formula & symmetry & system & measured & method & remark & result \\
\hline
Nb3Ru & Pm-3n & -0.5% uniaxial strain along [111] & - & SG4 & - & average DOS within approximately ±0.2 eV of the Fermi level 0.716 states/eV per atom \\
CaAuAs & #187 & - & - & r2SCAN & - & K0 69 GPa \\
β′-MoO3 & P21/c & - & MoO3 (Pnma): electronic permittivity = 5 (300 K, average over directions), refractive index = 2.3 & HSE06 & - & high-frequency dielectric constant ε∞ 5.03; index of refraction (n) 2.24; birefringence δ 0.416; reflectivity below the band gap 0.147; αe 7.34 Å³ per formula unit \\
Y3Cu2Ga7 & R-3m & - & - & r2SCAN & - & mean Bader basin volume V_Bader of Y 16.6 Å3; mean Bader basin volume V_Bader of Cu 15.3 Å3; mean Bader basin volume V_Bader of Ga 18.9 Å3 \\
InO (indium(II) oxide) & #92 & - & - & MACE-MPA-0+D3(BJ) (machine-learned potential) & - & atomic volume 22.6 Å³/atom \\
C37H18Cl12O6P2 & #146 & - & - & r2SCAN+rVV10 & - & O 2p PDOS per atom integrated over occupied states 4.6; occupied O 2p band centre relative to the VBM -5.20 eV; Cl 3p PDOS per atom integrated over occupied states 5.0; occupied Cl 3p band centre relative to the VBM -3.67 eV \\
Cs2NaSnSb2 & #72 & - & - & r2SCAN+rVV10 & - & modulus of the sodium nuclear quadrupole coupling e²Qq/h 1.49 MHz; highest Na NQR frequency 0.747 MHz; principal component of the electric field gradient at the tin site -0.26 ×10²¹ V/m²; EFG asymmetry parameter η at the Sn site 0.21; principal component of the electric field gradient at the antimony site -26.4 ×10²¹ V/m²; EFG asymmetry parameter η at the Sb site 0.76 \\
SiAsS & P-1 & - & - & r2SCAN+rVV10 & - & silicon phonon band centre 359 cm-1; arsenic phonon band centre 165 cm-1; sulfur phonon band centre 252 cm-1 \\
Pd3Bi & #139 & - & - & r2SCAN & - & mean Bader basin volume V_Bader of Pd 16.7 Å3; mean Bader basin volume V_Bader of Bi 19.1 Å3 \\
BaPtAl2 & #166 & - & - & r2SCAN & - & density of electronic states at εF 0.55 per eV per atom \\
ZnInGaO4 (IGZO) & #160 & point defect Au_Zn & - & DD-RSH-CAM & further charges may be stable & (2+/+) defect level above the top of the valence band 1.44 eV; (2+/+) defect level below the bottom of the conduction band 3.03 eV; (+/0) defect level above the top of the valence band 2.68 eV; (+/0) defect level below the bottom of the conduction band 1.79 eV; (0/−) defect level above the top of the valence band 3.46 eV; (0/−) defect level below the bottom of the conduction band 1.01 eV \\
Si25.1Ba12.4O62.5 glass & - & - & - & r2SCAN & a learned potential made the glass & static dielectric constant 8.48 \\
C2H6BiN9OS & #2 & valence-band holes & - & r2SCAN + spin-orbit coupling & - & maximum S²σ/τ at 300 K 6.3 ×10¹⁰ W/(m K² s); maximum S²σ/τ at 600 K 8.5 ×10¹⁰ W/(m K² s); maximum S²σ/τ at 900 K 8.9 ×10¹⁰ W/(m K² s) \\
Sr2NiCuP2 & #187 & - & - & r2SCAN & - & K0 78 GPa \\
BaHSCl & #186 & - & - & r2SCAN & - & lowest optical-branch frequency at the BZ center (negative for an imaginary mode) 44.73 cm-1; one-third of the trace of the high-frequency dielectric tensor 3.104; direction-averaged n(0) 1.762; Δn (ne − no) -0.071 \\
BaSnGe3O9 & #188 & - & - & r2SCAN shifted to the HSE06 gap & - & long-wavelength refractive index 1.70; high-frequency dielectric constant ε∞ 2.90; real refractive index (589 nm) 1.72; Δn(λ → ∞) 0.004; birefringence at a wavelength of 589 nm 0.004; Abbe number 49 \\
SrAg2O4 & #88 & T = 600 K & - & r2SCAN & - & wavenumber below which vibrational modes carry 50% of the heat current 61 cm-1; wavenumber below which vibrational modes carry 90% of the heat current 122 cm-1 \\
Sc4Fe3RuIn4 & #44 & - & - & PBEsol & - & atomic volume 17.3 Å³/atom \\
Ti2Rh3In2 & #166 & - & - & r2SCAN & - & Ti 3d PDOS at EF (states/eV/Ti atom) 0.50; Rh 4d PDOS at EF (states/eV/Rh atom) 0.20; In 5s PDOS at EF (states/eV/In atom) 0.041; In 5p PDOS at EF (states/eV/In atom) 0.24 \\
CaO2 (calcium dioxide) & #15 & point defect C_O, Δμ from equilibrium with the host's decomposition products & - & r2SCAN with HSE06 band edges & further charges may be stable & formation energy (EF = Eg/2) 6.40 eV \\
monoclinic Nb2O5(111)/monoclinic LuNbO4(010) junction & - & - & - & r2SCAN+rVV10 with HSE06 band edges & - & valence band offset Ev(Nb2O5) − Ev(LuNbO4) 0.78 eV; conduction band offset Ec(Nb2O5) − Ec(LuNbO4) -0.32 eV \\
Ba2TlNbO6 & #148 & - & - & r2SCAN & doubtful & hole effective mass (harmonic mean over directions) 0.738 mₑ \\
BaSrMgWO6 & #216 & - & - & HSE06 & - & high-frequency dielectric constant ε∞ 3.97; index of refraction (n) 1.99; birefringence δ 0.000; reflectivity below the band gap 0.110; αe 15.3 Å³ per formula unit \\
CaPd5Au2 & I4/mmm & - & - & r2SCAN & - & ρλ along the worst axis 16.2 ×10⁻¹⁶ Ω m² \\
Sn2(PO4)2(SO4) & #9 & - & - & r2SCAN & - & CBM effective mass 0.56 mₑ \\
HoNi4P2 & P42/mnm & - & - & r2SCAN & - & holmium phonon band centre 123 cm-1; nickel phonon band centre 187 cm-1; phosphorus phonon band centre 316 cm-1 \\
Ba2Cu2NpSe5 & #12 & - & - & HSE06 & - & theoretical minimum direct band gap 1.36 eV \\
Ni3AuSi6 & #166 & neutral point defect V_Ni, 6c site (0, 0, 0.42), under Ni-rich conditions & - & r2SCAN & - & energy of formation 2.27 eV \\
CaRu4Sn6 & #121 & - & - & r2SCAN & - & L* 72; a* -1; CIELAB b* -6; CIELAB chroma C* 6 \\
LaTaAsO & P4/nmm & - & - & r2SCAN & - & density of electronic states at εF 0.43 per eV per atom \\
Mg4TeO7 & #146 & - & - & r2SCAN & - & ρ_calc 3.817 g/cm³; nearest-neighbor distance averaged over all atoms 1.751 Å; lattice parameter a 7.515 Å; unit-cell edge length c 8.987 Å; avg. NN distance (O) 1.584 Å; avg. NN distance (Te) 2.017 Å \\
LaIr4Zn & #187 & - & - & r2SCAN & - & atomic volume 17.6 Å³/atom \\